Computed values

1. amorphous Ta<sub>2</sub>O<sub>5</sub>, cobalt dopant on a tantalum site (CoTa), arithmetic mean over sites: HSE06 hybrid DFT (remark: this method failed its lab check; a learned potential made the glass) E(−2/0) - E<sub>VBM</sub> 1.53 eV, E<sub>CBM</sub> - E(−2/0) 3.36 eV
2. NaCuPaSe<sub>3</sub> [Cmcm, No. 63]: r2SCAN meta-GGA calculated minimum direct energy gap 0.76 eV, calculated band gap in the presence of spin-orbit coupling 0.60 eV
3. PtZnGa [Cm]: r2SCAN meta-GGA 450 nm reflectance 59 %, 550 nm reflectance 71 %, 633 nm reflectance 78 %, 650 nm reflectance 79 %
4. C<sub>8</sub>H<sub>12</sub>BClN<sub>4</sub>Se<sub>2</sub>Zn [P-1, No. 2]: r²SCAN+rVV10 calculated electronic band gap 3.5 eV
5. GaB4As3PSb [P1]: r2SCAN meta-GGA lowest zone-center optical phonon frequency (negative if imaginary) 150.2 cm-1, average high-frequency dielectric constant 10.53, long-wavelength refractive index n<sub>∞</sub> averaged over polarisation directions 3.245
6. Ba<sub>3</sub>Au<sub>4</sub>Sb<sub>2</sub> [C2/m, No. 12]: r²SCAN+rVV10 rigidity modulus 24.9 GPa, Young's modulus of elasticity 64.6 GPa, Poisson ratio 0.30, ρ 8.96 g/cc, bulk modulus B 50.9 GPa, universal anisotropy index A^U 0.26
7. BaMgIn2Ga2 [P-3m1]: r2SCAN meta-GGA optical dielectric constant (real part, 633 nm) -13, imaginary part of the dielectric function at 633 nm 23
8. Ba<sub>2</sub>BiZnO<sub>6</sub> [Fm-3m, No. 225]: r2SCAN meta-GGA total spin magnetization with SOC 0.75 μB per formula unit
9. Cd2PdNpO6 [C2/m]: r2SCAN meta-GGA E_above_hull 29 meV per atom, cohesive energy (E<sub>coh</sub>) 4.59 eV per atom, ρ 7.96 g/cc, formation energy with SOC -1.854 eV per atom
10. TiV<sub>4</sub>Mo<sub>3</sub> [P4/mmm, No. 123]: r2SCAN meta-GGA optical absorption per unit volume of a small spherical particle in water between 400 and 700 nm 10 μm²/μm³, optical absorption per unit volume of a small spherical particle in water between 700 and 1350 nm 4.4 μm²/μm³
11. La3Fe [P-1]: r2SCAN meta-GGA ε<sub>2</sub>^inter(0.5 eV) 67, ε<sub>2</sub>^inter(0.75 eV) 49, ε<sub>2</sub>^inter(1 eV) 36, ε<sub>2</sub>^inter(1.25 eV) 30, ε<sub>2</sub>^inter(1.5 eV) 25, ε<sub>2</sub>^inter(2 eV) 22
12. fcc Pt(111)/AlB2-type YSi<sub>2</sub>(11-20) interface, lattice match 4: r²SCAN+rVV10 work of separation W<sub>sep</sub> 3.84 J/m2, shortest distance across the interface 2.32 Å, CPD 1.99 eV
13. MgHgSn<sub>2</sub>P<sub>4</sub> [I-4, No. 82]: AMSET without the carriers' screening of phonons (r²SCAN's bands fitted to HSE06's, with spin-orbit coupling) p-type carrier mobility at 600 K computed with AMSET 36 cm²/(V s), AMSET power factor S²σ at optimal hole doping at 600 K 35.3 μW/(cm K²), p-type Seebeck coefficient S (10¹⁹ cm⁻³, 600 K, AMSET) 440 uV/K, dimensionless figure of merit at 600 K, optimized over hole concentration, for an assumed phonon thermal conductivity 1.02, μ<sub>h</sub> (AMSET, 600 K, second-best axis) 35 cm²/(V s), polar optical phonon scattering rate of holes in the pure crystal at 600 K 72.1 per ps
14. rubidium hexafluoroarsenate [R-3, No. 148]: r2SCAN meta-GGA one-dimensional rms displacement of Rb atoms at 0 K 0.055 Å, one-dimensional rms displacement of As atoms at 0 K 0.045 Å, one-dimensional rms displacement of F atoms at 0 K 0.074 Å
15. Sr<sub>4</sub>Nb<sub>2</sub>O<sub>9</sub> [Immm, No. 71]: r2SCAN meta-GGA E_above_hull 67 meV per atom, cohesive energy (E<sub>coh</sub>) 6.16 eV per atom, ρ 4.99 g/cc
16. tungsten oxytetrabromide [I4, No. 79], bromine-on-oxygen antisite (BrO), chemical potentials set by the host's decomposition products: r²SCAN+rVV10 with HSE06 band edges formation energy E<sub>f</sub> of the defect with charge +1 for a Fermi level at the top of the valence band 0.03 eV, formation energy E<sub>f</sub> of the defect with charge 0 for a Fermi level at the top of the valence band 1.55 eV, formation energy E<sub>f</sub> of the defect with charge -1 for a Fermi level at the top of the valence band 3.98 eV
17. Zn<sub>4</sub>OS<sub>3</sub> [P-43m, No. 215], 300 K: r2SCAN meta-GGA median heat-carrier MFP 240 nm, median heat-carrier speed 2.9 km/s, median lifetime of the phonons responsible for heat conduction 87 ps
18. Rb3As2Br6Cl3 [P-3m1]: r²SCAN+rVV10 in-plane electron effective mass m*<sub>ab</sub> 0.33 m_e, electron m* (∥ c) 0.45 m_e
19. Sr2MgOsO6 [I4/m]: r2SCAN meta-GGA magnetization 0.19 T, spin polarisation at the Fermi level 100 %
20. SnGe<sub>3</sub>C<sub>8</sub> [P3m1, No. 156]: PET-MAD-S 1.6 (machine-learned potential) C<sub>44</sub> 127.7 GPa, Poisson's ratio (Voigt–Reuss–Hill average) 0.236, Vickers hardness H<sub>V</sub> from an empirical formula 18.72 GPa, v<sub>L</sub> (polycrystal) 7.942 km/s, polycrystalline shear wave velocity 4.668 km/s, θ<sub>D</sub>^el 703.0 K
21. Sr<sub>2</sub>Pd<sub>21</sub>As<sub>6</sub> [Fm-3m, No. 225]: r2SCAN meta-GGA ω<sub>p</sub> 2.66 eV, √⟨v_F²⟩ 4.21 ×10⁵ m/s, ρ<sub>0</sub> × λ 32.8 ×10⁻¹⁶ Ω m²
22. 4H-SiC [P63mc], As on Si's site next to Mg on Si's site: r2SCAN meta-GGA E(0/+1) - E<sub>VBM</sub> 0.11 eV, E(−1/0) - E<sub>VBM</sub> 0.50 eV
23. ZnInF5 [C2/c]: r2SCAN meta-GGA density of states effective mass for electrons 0.46 m_e, N<sub>c</sub> at 300 K 7.8e+18 cm⁻³, energy difference between the first and second conduction bands 3.04 eV, hole mass 2.4 m_e, hole DOS effective mass 4.6 m_e, effective DOS N<sub>v</sub> (T = 300 K) 2.5e+20 cm⁻³
24. rhombohedral MoS<sub>2</sub>(0001)/cubic NaCl(100) heterostructure: r²SCAN+rVV10 with HSE06 band edges VBO (MoS<sub>2</sub> − NaCl) 1.78 eV, CBO (MoS<sub>2</sub> − NaCl) -3.49 eV